Calculated properties

1. La3ScO6 (space group #148), neutral O monovacancy (V_{O}), O-rich limit: r²SCAN formation energy 6.76 eV
2. VP4 (space group #15): HSE (remark: without LO-TO splitting) highest zone-center phonon frequency 520 cm-1
3. F-43m BeTe(110) on I-42d CuInSe2(110): r2SCAN+rVV10 (remark: this method missed its lab check) conduction offset (film less substrate) 1.80 eV
4. HfCu4Si2 (space group P42/mnm), (201) surface: r²SCAN surface energy 1.83 J/m2
5. Mg6MnAs2 (space group #189), uniaxial strain ∥ [0001]: -1.5%: TPSS density of states within about 0.2 eV of the Fermi level 0.541 states/eV per atom, spin polarisation near the Fermi level -59.17 %, largest spin moment on one atom 3.572 μB
6. InBiS2 (space group C2/m): GGA-PBEsol formation energy -0.43 eV/atom
7. Hf2TiPt9 (space group #164): PET-OMAD-S (machine-learned potential) lowest optical phonon at the zone centre (negative if imaginary) 72.87 cm⁻¹
8. Y6Zn5Al (space group #65): r²SCAN elastic constant (C44) 54.4 GPa, elastic constant (C55) 55.5 GPa, elastic constant (C66) 24.7 GPa